DFT results

When Sr2InNbO6 (space group P21/c) is calculated with r²SCAN, the net magnetization is 0.00 μB/atom. We ran PBEsol on cubic K3AuO (space group Pm-3m) (at 3 GPa) and found that its lowest Γ-point phonon frequency excluding acoustic modes (imaginary reported as negative) is 54.29 cm⁻¹.